Simulation summary

VHfO₄F (C2/m), hole transport by HSE06+SOC (remark: The holes are so heavy that they may hop rather than move in bands, which the calculation assumes) -> thermoelectric power (TEP) at 300 K with doping of 1e+18 per cubic centimetre 782 uV/K, thermoelectric power (TEP) at 300 K with doping of 1e+19 per cubic centimetre 584 uV/K, thermoelectric power (TEP) at 300 K with doping of 1e+20 per cubic centimetre 385 uV/K, thermoelectric power (TEP) at 300 K with doping of 1e+21 per cubic centimetre 185 uV/K
YF3 (Cmcm), at 300 K by DFT-r2SCAN -> lattice thermal conductivity along the a axis within a single 100 nm grain 5.3 W/(m·K), lattice thermal conductivity along the b axis within a single 100 nm grain 4.3 W/(m·K), single-grain lattice thermal conductivity κl (c axis, 100 nm grain) 5.2 W/(m·K)
Zn₃CdS₃Te (Cm) by HSE12s -> calculated VBM–CBM gap 1.25 eV
stannite ZnCu₂GeSe₄ (I4̄2m), +3% uniaxial strain along [110] by DFT-HSE06 -> calculated VBM–CBM gap 0.76 eV [experiment: unstrained ZnCu2GeSe4 (phase not stated): band gap = 1.6 eV (direct)]
BaPtO2 (Cmcm), electrons by r2SCAN+SOC (remark: The undoped crystal's own electrons and holes change the coefficient by 10 μV/K or more up to 10¹⁸ per cm³ at 900 K, and the second set's often at heavier doping and lower temperature too. Those values hang on the gap, and on giving electrons and holes the same relaxation time. r2SCAN usually makes a gap too narrow. HSE06 gives these bands a gap of 1.85 eV) -> thermoelectric power (TEP) at 600 K with doping of 1e+18 per cubic centimetre -532 uV/K, thermoelectric power (TEP) at 600 K with doping of 1e+19 per cubic centimetre -335 uV/K, thermoelectric power (TEP) at 600 K with doping of 1e+20 per cubic centimetre -155 uV/K, thermoelectric power (TEP) at 600 K with doping of 1e+21 per cubic centimetre -86 uV/K
Cd2ZnSe3 (Imm2), Fe on Zn's site by r2SCAN+rVV10 with HSE06 band edges -> number of unpaired electrons per defect of charge +1 5, number of unpaired electrons per defect of charge 0 4
Mo₆HfP₄ (P6̄m2) by DFT-r2SCAN -> ρ 8.994 g/cm^3, nearest-neighbor distance averaged over all atoms 2.491 Å, a 7.584 Å, cell length c 3.255 Å, mean radius of the first coordination shell around the molybdenum site 2.653 Å
MgGeO₃ ilmenite, electron transport by r2SCAN+SOC -> thermoelectric power (TEP) at 600 K with doping of 1e+18 per cubic centimetre -452 uV/K, thermoelectric power (TEP) at 600 K with doping of 1e+19 per cubic centimetre -259 uV/K, thermoelectric power (TEP) at 600 K with doping of 1e+20 per cubic centimetre -97 uV/K
Ca3LaTi4O12 (Pm), V substituting for Ti (site 2 of 2), 1 in 8 by DFT-r2SCAN -> near-Fermi-level density of states (DOS, window half-width ≈ 0.4 eV) 0.159 states/eV per atom, spin polarization near the Fermi level 31.33 %, total magnetic moment per cell 2.635 Bohr magnetons
Al₃Y₂La (P4/mmm) by DFT-r2SCAN -> optical reflectivity R at 450 nm 60 %, optical reflectivity R at 550 nm 63 %, optical reflectivity R at 633 nm 62 %, optical reflectivity R at 650 nm 62 %
antifluorite Mg₂Ge by DFT-r2SCAN -> volume per atom 21.5 Å^3/atom
MnTi3N3 (P4/nmm), double counting: fixed, bands: pbesol, kelvin: 600 by PBEsol+DMFT at 600 K with a fixed double counting -> DMFT magnetic-ion character of the band-edge states (lesser of the two edge values, 0 if there is no gap or a broad band defines it) 0.00 %
SnCa₂GeSe₄ (P2/m), -2.25% biaxial strain in the (001) plane, other dimensions held by MACE-MPA-0 (machine-learned potential) -> energy difference ΔE with respect to the unstrained lattice 10.23 meV/atom, average in-plane stress (tensile positive) -2.881 GPa
Sc₄SbTe₃ (P6₃/mmc) by r2SCAN, harmonic -> lowest Γ-point optical phonon frequency (r2SCAN, negative if imaginary) 40 cm^-1, max. phonon frequency at q = 0 (r2SCAN, without NAC) 222 cm^-1, r2SCAN minimum phonon frequency ω_min over cell-doubling modes (< 0 if imaginary) 20 cm^-1, most negative vibrational frequency with the r2SCAN meta-GGA (0 if all frequencies are real) 0 cm^-1, max. phonon freq. (r2SCAN) 222 cm^-1, avg. phonon freq. (DFT, r2SCAN) 146 cm^-1
SnSi₃ (P4̄m2), substitutional aluminum on the tin site (site 2 of 2), 8.33% Al by r2SCAN+rVV10+SOC -> calculated HOMO-LUMO gap 0.000 eV
Pb4Cd2S3Se3 (C2/m) by DFT-PBEsol (remark: doubtful) -> average high-frequency dielectric constant 16.44, mean long-wavelength refractive index 4.055
Sr₂I₃Cl (C2/m) by r2SCAN+rVV10 -> energy separation between the two highest valence bands 0.10 eV
MgO(100) (Fm3̄m) on CuI(101̄0) (P6₃mc) by r2SCAN+rVV10 with HSE06 band edges -> valence band offset of the film with respect to the substrate -1.21 eV, conduction band offset of the film with respect to the substrate 2.89 eV
GaAgGeS₄ (I4̄), substitutional fluorine on the sulfur site, in the growth that favours it most by r2SCAN with HSE06 band edges -> ΔHf (EF = E_VBM + Eg/2) 1.34 eV
PdZnF₆ (R3̄), palladium-on-zinc antisite defect by r2SCAN with HSE06 band edges (remark: further charges may be stable) -> full width at half maximum of the emission band at 300 K for electron capture at charge +1 0.44 eV
Rh₂Ti₂SbAs (Pm) by DFT-r2SCAN -> bulk modulus divided by modulus of rigidity 2.64, longitudinal elastic wave velocity (vl) 5.61 km s⁻¹, transverse elastic wave velocity vt 2.81 km s⁻¹, mean acoustic wave velocity 3.16 km s⁻¹, Debye characteristic temperature 359 K, κ_min 0.91 W/(m·K)
TiK₆F₁₂ (R3̄) by DFT-r2SCAN -> calculated VBM–CBM gap 0.00 eV
Ni4GeSi3 (P21/m) by DFT-r2SCAN -> G 84 GPa, Young's modulus 218 GPa
P-3m1 MgCl2(0001) on I-42d AgGaTe2(101) by r2SCAN+rVV10 with HSE06 band edges -> valence band offset of the film with respect to the substrate -3.92 eV, conduction band offset of the film with respect to the substrate 2.03 eV
Ta2Ir2GaSb (I-42d) by DFT-r2SCAN -> centre of the most intense infrared absorption band 195 cm^-1, infrared intensity IIR of the strongest IR-active phonon 693 km/mol, sum of IR intensities 1905 km/mol, highest polar LO phonon frequency 236 cm^-1
Ta₄O₅ (I4₁/amd) by DFT-r2SCAN -> volume per atom 12.2 Å^3/atom
CaAlGe (P63/mmc) by DFT-r2SCAN -> elastic constant C11 132 GPa, elastic constant C12 47.8 GPa, elastic constant C13 29.4 GPa, elastic constant C33 57.5 GPa, elastic constant C44 45.9 GPa
NbZrN₂ (Pmma), on the lattice of TaNbN2 by DFT-PBEsol -> near-Fermi-level density of states (DOS, window half-width ≈ 0.2 eV) 0.368 states/eV per atom
Rb₂GeF₆ (Cc) by DFT-r2SCAN -> ε_elec from r2SCAN 1.90
Pt₉CrTi₂ (P4/mmm) by DFT-r2SCAN -> G 108 GPa, Young's modulus 283 GPa, lateral contraction ratio ν 0.31, ρ 17.6 g/cm^3, K 248 GPa, A^U 0.28
C₁₄H₁₂BrClOS (P1) by r2SCAN+rVV10 -> effective mass of electrons 13.00 mₑ
MgW4O12 (P1) by DFT-HSE06 -> calculated VBM–CBM gap 0.54 eV